{"compound": "a-Hf0.57Si0.35Mg0.08O1.92", "method": "r²SCAN+rVV10", "remark": "a learned potential made the glass", "mass density [g/cm³]": 6.38}
{"compound": "LiCa5V3O9", "space_group": "Cm, No. 8", "method": "HSE06", "ρ [g/cm³]": 3.95, "ΔE vs. competing phases [meV atom⁻¹]": 66}
{"compound": "a-Zn0.7Si0.16In0.14O1.23", "method": "r²SCAN+rVV10", "remark": "a learned potential made the glass", "mass density [g/cm³]": 5.197, "Young's modulus (Y) [GPa]": 92.765, "average cation coordination number": 4.351, "average nearest-neighbor bond length [Å]": 1.963, "formation energy [eV/atom]": -1.888}
{"compound": "amorphous Si42Y30Al28 oxynitride with 11% N", "method": "a learned potential", "mass density [g/cm³]": 3.504, "atomic number density ρ0 [atoms/nm³]": 77.264, "average cation coordination number": 4.854}
{"compound": "cryolite-type sodium hexafluoronickelate(III)", "method": "r²SCAN+U", "ρ [g/cm³]": 3.34}
{"compound": "VO[BO2F(OH)]", "space_group": "P-1, No. 2", "method": "r²SCAN+U+rVV10", "ρ [g/cm³]": 2.62, "ΔE vs. competing phases [meV atom⁻¹]": 98}
{"compound": "Fe6Al2B", "space_group": "Fm-3m, No. 225", "method": "r2SCAN", "ρ [g/cm³]": 6.28}
{"compound": "ZrIn2", "space_group": "I4_1/amd, No. 141", "method": "r2SCAN", "ρ [g/cm³]": 8.02, "ΔE vs. competing phases [meV atom⁻¹]": -11, "N(EF) [per eV per atom]": 0.32}
{"compound": "LaY2ScP4", "space_group": "Cmmm, No. 65", "method": "r2SCAN", "ρ [g/cm³]": 4.374, "mean nearest-neighbour (NN) spacing [Å]": 2.793}
{"compound": "Na2CrReO6", "space_group": "P2_1/c, No. 14", "method": "r²SCAN+U", "ρ [g/cm³]": 5.93, "ΔE vs. competing phases [meV atom⁻¹]": 57}
{"compound": "CaTi2N3", "space_group": "Immm, No. 71", "method": "r2SCAN", "ρ [g/cm³]": 4.15, "ΔE vs. competing phases [meV atom⁻¹]": 28, "cohesive energy (E_coh) [eV/atom]": 6.02, "N(EF) [per eV per atom]": 0.42}
{"compound": "amorphous Ti62Hf30Ta8 oxide", "method": "r²SCAN+rVV10", "remark": "a learned potential made the glass", "mass density [g/cm³]": 5.97}
{"compound": "YRhSb", "space_group": "Pnma, No. 62", "method": "r2SCAN", "ρ [g/cm³]": 8.19, "ΔE vs. competing phases [meV atom⁻¹]": -58, "cohesive energy (E_coh) [eV/atom]": 5.15, "N(EF) [per eV per atom]": 0.45}
{"compound": "Ag2CdSiSe2S2", "space_group": "C2, No. 5", "method": "r²SCAN+rVV10", "ρ [g/cm³]": 5.12, "ΔE vs. competing phases [meV atom⁻¹]": 36, "cohesive energy (E_coh) [eV/atom]": 3.48}
{"compound": "ZnSnSiO5", "space_group": "P2_1/c, No. 14", "method": "r²SCAN+rVV10", "ρ [g/cm³]": 4.92, "ΔE vs. competing phases [meV atom⁻¹]": 50, "cohesive energy (E_coh) [eV/atom]": 5.28}
{"compound": "RuCu8", "space_group": "I4/mmm", "method": "r2SCAN", "ρ [g/cm³]": 9.563, "mean nearest-neighbour (NN) spacing [Å]": 2.520, "length of lattice vector a [Å]": 7.644, "lattice constant c [Å]": 3.622, "average of the 12 shortest interatomic distances from the Ru site [Å]": 2.572}
{"compound": "Hg3GeO4", "space_group": "P1, No. 1", "method": "r2SCAN", "ρ [g/cm³]": 8.34, "ΔE vs. competing phases [meV atom⁻¹]": 42, "cohesive energy (E_coh) [eV/atom]": 2.94}
{"compound": "ZrSn(BO3)2", "space_group": "R-3", "method": "r²SCAN+rVV10", "ρ [g/cm³]": 4.53, "ΔE vs. competing phases [meV atom⁻¹]": 100, "cohesive energy (E_coh) [eV/atom]": 6.57}
{"compound": "ZrOsB", "space_group": "I4_1/amd, No. 141", "method": "r2SCAN", "ρ [g/cm³]": 12.00, "cohesive energy (E_coh) [eV/atom]": 7.06, "N(EF) [per eV per atom]": 0.477}
{"compound": "Ti2Mo2Rh", "space_group": "I4/mmm, No. 139", "method": "r2SCAN", "ρ [g/cm³]": 8.493, "mean nearest-neighbour (NN) spacing [Å]": 2.687, "length of lattice vector a [Å]": 3.116, "lattice constant c [Å]": 15.73, "average of the 8 shortest interatomic distances from the Rh site [Å]": 2.699}
{"compound": "SbVO4", "space_group": "Cmc21", "experiment": "SbVO4 (P42/mnm): density = 5980 kg/m³", "method": "r2SCAN", "ρ [g/cm³]": 5.092, "mean nearest-neighbour (NN) spacing [Å]": 1.839, "length of lattice vector a [Å]": 3.776, "b [Å]": 14.10, "lattice constant c [Å]": 5.799, "average of the 6 shortest interatomic distances from the V site [Å]": 1.943}
{"compound": "SrBiNbO5", "space_group": "Pnma, No. 62", "method": "r2SCAN", "ρ [g/cm³]": 6.85, "ΔE vs. competing phases [meV atom⁻¹]": 15, "cohesive energy (E_coh) [eV/atom]": 5.68}
{"compound": "amorphous magnesium silicon tantalum oxynitride (Mg0.5Si0.4Ta0.1O0.857N0.462)", "method": "a learned potential", "mass density [g/cm³]": 3.646, "atomic number density ρ0 [atoms/nm³]": 82.612, "average cation coordination number": 4.533}
{"compound": "Co5AlSi2", "space_group": "Immm, No. 71", "method": "r2SCAN", "ρ [g/cm³]": 7.27, "cohesive energy (E_coh) [eV/atom]": 4.92, "N(EF) [per eV per atom]": 0.434}